Simulation summary

Task: estimate the vdW-DF3-opt1 result for the hafnium zirconium titanium nitride HfZrTiN3 [P-6m2] (remark: doubtful: it includes the strain energy of another functional's geometry).
Answer: E_f -1.93 eV atom⁻¹

In the lab, LiI (Fm-3m) shows a formation enthalpy of -64.6 kcal/mol, or -1.4 eV/atom (NaCl type, 298 K).
Q: What does r2SCAN+rVV10 give for LiI [Fm-3m]?
A: The E_f is -1.36 eV atom⁻¹.

Q: What does r2SCAN give for Sr2Ag2TeSF2 [P4mm]?
A: The E_f is -2.20 eV atom⁻¹.

Task: estimate the BEEF-vdW result for Mn3Co intermetallic [P-4m2] (remark: doubtful: it includes the strain energy of another functional's geometry).
Answer: E_f 0.06 eV atom⁻¹

Task: estimate the r2SCAN result for YNi4ZnSn2 intermetallic [R-3m].
Answer: E_f -0.31 eV atom⁻¹

Task: estimate the r2SCAN result for SrIn6Sn intermetallic [Cmmm].
Answer: E_f -0.17 eV atom⁻¹

Task: estimate the r2SCAN+U result for the cesium manganese oxide Cs2MnO3 [Cmce].
Answer: E_f -1.76 eV atom⁻¹

Q: What does r2SCAN give for Hf4RhPd3 intermetallic [Pm]?
A: The E_f is -0.74 eV atom⁻¹.

Q: What does r2SCAN+rVV10 give for TiRuS3 [P21/m]?
A: The E_f is -1.15 eV atom⁻¹.

Task: estimate the r2SCAN+rVV10 result for the barium bismuth antimonide BaBi2Sb [C2/m].
Answer: E_f -0.57 eV atom⁻¹

Task: estimate the r2SCAN+rVV10 result for the bismuth scandium oxide BiSc3O6 [R-3].
Answer: E_f -3.20 eV atom⁻¹

Task: estimate the r2SCAN+U result for CrV2(PO4)3 [C2/c].
Answer: E_f -2.48 eV atom⁻¹

Q: What does r2SCAN+rVV10 give for Rb3Y3PuS8 [R-3m]?
A: The E_f is -2.10 eV atom⁻¹.

Task: estimate the r2SCAN result for BaAgAlSn2 intermetallic [I-4m2].
Answer: E_f -0.39 eV atom⁻¹

Task: estimate the MACE-MPA-0 (machine-learned potential) result for MnFe2Pt8 intermetallic [C2/m].
Answer: E_f -0.23 eV atom⁻¹

Task: estimate the r2SCAN-L result for C15H10Te2 [P-1] (remark: doubtful: it includes the strain energy of another functional's geometry).
Answer: E_f 0.05 eV atom⁻¹

Q: What does r2SCAN give for Mg4VRh5 intermetallic [P4/mmm]?
A: The E_f is -0.49 eV atom⁻¹.

Q: What does BLYP give for La3CuO2S3 [Pnma]?
A: The E_f is -2.48 eV atom⁻¹.

Q: What does r2SCAN give for Li3Np3RuS8 [R-3m]?
A: The E_f is -1.58 eV atom⁻¹.

Q: What does r2SCAN give for K3MgCdBiO6 [C2]?
A: The E_f is -1.67 eV atom⁻¹.

Q: What does SevenNet-0 (machine-learned potential) give for the strontium yttrium scandium telluride SrYScTe4 [P2/m]?
A: The E_f is -1.48 eV atom⁻¹.

Q: What does r2SCAN+rVV10 give for the radium uranium nitride Ra4UN4 [C2/m]?
A: The E_f is -0.90 eV atom⁻¹.

Q: What does HSE06 give for TiV2Au intermetallic [F-43m] (remark: doubtful: it includes the strain energy of another functional's geometry)?
A: The E_f is 0.03 eV atom⁻¹.

Task: estimate the r2SCAN+rVV10 result for the yttrium bismuth sulfide Y3BiS6 [P21/m].
Answer: E_f -1.91 eV atom⁻¹

Task: estimate the MS-B86bl result for Al2Ga6P2Sb5As [Cm] (remark: doubtful: it includes the strain energy of another functional's geometry).
Answer: E_f -0.20 eV atom⁻¹

Q: What does r2SCAN+rVV10 give for In6SnBi2 intermetallic [C2/m]?
A: The E_f is 0.03 eV atom⁻¹.

Q: What does r2SCAN+rVV10 give for Cs2PaTeI5 [I4mm]?
A: The E_f is -1.39 eV atom⁻¹.

Q: What does r2SCAN+rVV10 give for niobium triselenide [P21/m] (non-spin-polarized)?
A: The E_f is -0.77 eV atom⁻¹.

Task: estimate the r2SCAN+U result for Li3Ni4O8 [C2/m].
Answer: E_f -1.36 eV atom⁻¹

Task: estimate the PBEsol result for the silver magnesium gallium telluride AgMg2GaTe4 [I-42m].
Answer: E_f -0.51 eV atom⁻¹

Q: What does PBEsol give for SnPb3Ge2Si2 [C2]?
A: The E_f is 0.26 eV atom⁻¹.

Q: What does r2SCAN give for FeRu3 intermetallic [Pmm2]?
A: The E_f is 0.08 eV atom⁻¹.